- tetragonal Ta$_3$Si (space group #82), (100) surface plane, 10.2 Å film: DFT-r2SCAN mean distance to the nearest neighbour 2.575 Å, distance between the film's outermost nuclei 9.677 Å, shortest distance between two atoms 2.497 Å